Calculated properties

* chiolite Na5Al3F14: B3LYP unit-cell volume (44 atoms) 525.4 Å³
* Hf2Si4CGe5 (P3m1): DFT-PBEsol volume of the unit cell (Z = 1) 228.3 Å³
* HfB12 (Fm-3m): DFT-PBEsol unit cell volume 397.2 Å³, number of atoms in the cell 52, volume per atom 7.638 Å³
* Hf2PtSe4S2 (Cm): rev-vdW-DF2 cell volume (18 atoms) 411.7 Å³
* iridarsenite (IrAs2) (P21/c): OFR2 unit cell volume (12 atoms) 209.6 Å³, volume per atom 17.47 Å³
* Ta3C4 (Immm): DFT-PBEsol (remark: doubtful: the cell's symmetry or starting geometry may have kept it from a lower structure) cell volume 142.7 Å³, number of formula units Z 2
* rhombohedral Al4C3 (R-3m): PET-OMAD-S (machine-learned potential) unit cell volume (hexagonal axes, 21 atoms) 241.2 Å³, volume per atom 11.49 Å³
* GaAlNAs (P3m1): PET-OMat-S (machine-learned potential) unit cell volume (4 atoms) 66.12 Å³
* Sn4As3Se (C2/m): r²SCAN+rVV10 cell volume V 386.1 Å³, number of formula units Z 2
* MnAs2O6 (P-31m): DFT (r2SCAN) cell volume (9 atoms) 93.96 Å³, volume per atom 10.44 Å³
* Cs2PdPt2S4 (Cmcm): r²SCAN+rVV10 cell volume V 939.2 Å³, number of formula units Z 4
* ZrPd5Ga (P4/mmm): DFT-PBEsol cell volume (Z = 1) 110.5 Å³, volume per atom 15.78 Å³
* Y2GaN3 (C2/c): DFT (r2SCAN) cell volume V 650.9 Å³, number of formula units Z 8
* CrOsO4 (I4_1md): r²SCAN+rVV10 volume of the conventional unit cell (24 atoms) 244.8 Å³
* CsLuGaF7 (Amm2): SOGGA volume of the unit cell 299.1 Å³, number of atoms in the cell 20, volume per atom 14.95 Å³
* anatase TiO2 (I4_1/amd): PET-OMAD-S (machine-learned potential) volume of the unit cell (Z = 4) 135.6 Å³, volume per atom 11.30 Å³
* LiCa3MgB3N6 (R-3m): DFT-PBEsol unit cell volume (hexagonal axes) 495.5 Å³, number of formula units Z 3, volume per atom 11.80 Å³
* HfPdGa (P-6m2): SG4 conventional cell volume (Z = 1) 49.44 Å³
* Ti2Ir3Ru3 (P-3m1): DFT (LDA) volume of the conventional unit cell (Z = 2) 220.7 Å³
* Cr2O (Pbcn): DFT-PBEsol volume of the unit cell (Z = 4) 113.2 Å³, volume per atom 9.429 Å³
* Mn2IrCo2PdGa2 (P-4m2): DFT (r2SCAN) cell volume 104.7 Å³, number of atoms in the cell 8
* InGaAl2P3N (Pm): MACE-MPA-0 (machine-learned potential) volume of the unit cell 154.7 Å³, number of formula units Z 1
* YSi2 (P6/mmm): SevenNet-l3i5 (machine-learned potential) unit-cell volume 57.89 Å³, number of formula units Z 1, volume per atom 19.30 Å³
* WCdInF6 (P312): DFT (r2SCAN) (remark: doubtful: two programs disagree under PBEsol) conventional cell volume 184.2 Å³, number of atoms in the cell 9